{"compound": "monoclinic Np2YK3Te6", "space_group": "C2/m", "method": "r2SCAN+rVV10", "electron effective mass [m_e]": 0.57}
{"compound": "monoclinic C26H10F4S4", "space_group": "P21/c", "system": "under an applied pressure of 2 GPa", "method": "HSE06+D3(BJ)", "remark": "doubtful: the cell isn't fully relaxed", "electron effective mass [m_e]": 7.89}
{"compound": "triclinic TeBr", "space_group": "P-1", "system": "with the lattice vectors of TeI", "method": "r2SCAN+D3(BJ)", "electron effective mass [m_e]": 0.37}
{"compound": "orthorhombic SiP", "space_group": "Cmc21", "method": "r2SCAN+rVV10", "electron effective mass [m_e]": 0.52}
{"compound": "trigonal PbSi5C6", "space_group": "P31m", "method": "PBEsol", "remark": "doubtful", "electron effective mass [m_e]": 0.38}
{"compound": "tetragonal AlCd2LiSe4", "space_group": "I-4", "method": "LDA", "electron effective mass [m_e]": 0.16}
{"compound": "orthorhombic Sc2S3", "space_group": "Pnma", "method": "r2SCAN", "electron effective mass [m_e]": 1.20}
{"compound": "AuInS2", "space_group": "Ibam", "method": "r2SCAN+rVV10", "electron effective mass [m_e]": 0.41}
{"compound": "cubic Ne", "space_group": "Im-3m", "system": "+1% (001) biaxial strain", "method": "GLLB-SC", "electron effective mass [m_e]": 0.82, "experiment": "unstrained Ne (solid, Fm-3m): electron mass 0.5 m_e (from Wannier series of Xe impurity, impurity exciton spectra)"}
{"compound": "tetragonal SnTiS4", "space_group": "I-4", "method": "PBEsol", "electron effective mass [m_e]": 0.64}
{"compound": "CaC2", "space_group": "I4/mmm", "system": "+1.5% biaxial strain in the (001) plane", "method": "AM05", "electron effective mass [m_e]": 0.45}
{"compound": "orthorhombic PaAuCsS3", "space_group": "Cmcm", "method": "r2SCAN+rVV10", "electron effective mass [m_e]": 7.80}